DFT results

We ran DFT (LDA) on ordered LaAu2Zn1.5Cd0.5 [C222] (remark: doubtful: it includes the strain energy of another functional's geometry) and found that its energy of mixing from LaAu2Zn2 and LaAu2Cd2 in the I4/mmm structure is 8.403 meV/atom.